With BLYP, we obtain for L12 MnPt3 [Pm-3m] a volume of the conventional unit cell (4 atoms) of 64.13 Å³.
Calculations on Pd2CdZn6 [P-62m] with vdW-DF3-opt2 yield a volume of the conventional unit cell (Z = 1) of 136.1 Å³.
With DFT-PBE, we obtain for periclase (MgO) a volume of the conventional unit cell (8 atoms) of 77.08 Å³.
Calculations on CdO₈Sc₄Zn [F-43m, No. 216] with DFT-r2SCAN yield a volume of the conventional unit cell of 697.4 Å³ and a number of formula units Z of 4.